crystal & symmetry & method & remark & ratio of the largest to the smallest principal lattice thermal conductivity at room temperature in r2SCAN with a Hubbard U correction & lattice thermal conductivity along the least conductive direction at room temperature (r2SCAN+U) [W/(m·K)] & r2SCAN+U BTE lattice thermal conductivity κ$_{lat}$ at room temperature, averaged over x, y and z [W/(m·K)] \\
\hline
GeV$_{2}$O$_{6}$ & P$\bar{1}$ & Boltzmann equation in r²SCAN+U & without scattering by spins & 2.86 & 7.96 & 13.92 \\